Computed values

Within r2SCAN, AgMgZr<sub>4</sub> (P4/mmm, #123) is found to have a bulk modulus B<sub>0</sub> of 73 GPa.